formula; symmetry; method; result
silica sodalite (SiO2); Im-3m; DFT (r2SCAN); "cell volume V 714.2 Å³; number of atoms in the cell 36; volume per atom 19.84 Å³"
monoclinic CuFeAu₂O₆; No. 15; r²SCAN+U; unit cell volume (Z = 4) 462.8 Å³
rock-salt YAs; No. 225; DFT (r2SCAN); "volume of the unit cell 197.6 Å³; number of atoms in the cell 8"
orthorhombic PbCl₂; -; AM05; unit cell volume (Z = 4) 323.5 Å³
Na2NiNpO6; I4/mmm; r²SCAN+U; volume of the conventional unit cell (20 atoms) 243.4 Å³
TiO2; C2/c; DFT (r2SCAN); "conventional cell volume 773.8 Å³; number of formula units Z 16"
Ba2Mg2As2O; I4/mmm; hybrid DFT (HSE06); "cell volume V 331.2 Å³; number of formula units Z 2"
trigonal CdFeTeO₆; No. 149; r²SCAN+U; cell volume V (Z = 1) 109.4 Å³
tetragonal EuZn₃In; No. 107; hybrid DFT (HSE06); "volume of the unit cell 223.8 Å³; number of atoms in the cell 10"
trigonal HfSSe; No. 156; PBE+D3(BJ); unit cell volume (Z = 1) 68.55 Å³
orthorhombic Rb₅YO₄; No. 59; DFT (r2SCAN); "unit-cell volume 502.4 Å³; number of atoms in the cell 20"
tetragonal GdCo₂B₂C; No. 139; PET-OMat-S (machine-learned potential); cell volume (Z = 2) 130.8 Å³
monoclinic La₄Pd₂Sn₅; No. 12; DFT (r2SCAN); unit-cell volume (Z = 2) 605.7 Å³
tetragonal Ti₄CoSb₂; No. 140; DFT (PBE); "volume of the conventional unit cell 517.4 Å³; number of atoms in the cell 28"
C10H6Br2N4; P-1; BEEF-vdW; "conventional cell volume 603.4 Å³; number of atoms in the cell 44"
monoclinic Sr₂Ca₄TeSe₅; No. 5; DFT (PBEsol); "cell volume V 665.8 Å³; number of formula units Z 2"
monoclinic WNi₉Pt₂; No. 12; DFT (r2SCAN); "cell volume 281.8 Å³; number of atoms in the cell 24"
cubic CsGeBr3; Pm-3m; LAK; "unit cell volume (Z = 1) 175.5 Å³; volume per atom 35.10 Å³"
tetragonal CdInGaSe₄; No. 82; r²SCAN+rVV10; volume of the unit cell (Z = 2) 374.4 Å³
orthorhombic Co₃NiSi₈; No. 65; GFN1-xTB (tight binding); "unit cell volume (24 atoms) 333.3 Å³; volume per atom 13.89 Å³"
tetragonal Al₄SnSb; No. 123; MACE-MPA-0 (machine-learned potential); "volume of the conventional unit cell (6 atoms) 138.9 Å³; volume per atom 23.15 Å³"
rhombohedral Sb; R-3m; DFT (PBE); unit-cell volume (hexagonal axes, 6 atoms) 192.6 Å³
trigonal MgPb₃S₄; No. 156; vdW-DF-cx; "unit cell volume (8 atoms) 249.9 Å³; volume per atom 31.23 Å³"
YSc2Se3; P-3m1; DFT (PBEsol); "unit cell volume (Z = 1) 124.8 Å³; volume per atom 20.80 Å³"